[HSE06 hybrid DFT] Ag5CdSr (I-4m2, #119): lowest q = 0 optical phonon frequency ν_opt (minus sign if imaginary) = 59.91 cm⁻¹
[PET-OMAD-S (machine-learned potential)] Rh9TiZr2 (P-3m1, #164): lowest q = 0 optical phonon frequency ν_opt (minus sign if imaginary) = 103.0 cm⁻¹